Simulation summary

compound, space group, case, method, E_surf [J/m²]
Bi2NiLa4(310) surface, I-42d, spin polarisation off, DFT (PBEsol), 0.78
AgCu2Sc3Se6, C2/m, (31-3) surface, DFT (r2SCAN), 0.39
Ni2Sn3, P63/mmc, "(0001) surface, 6.2 Å film", PET-OMat-S (machine-learned potential), 0.67
GaBe2CuSe4(110) surface, I-4, -, DFT (r2SCAN), 0.88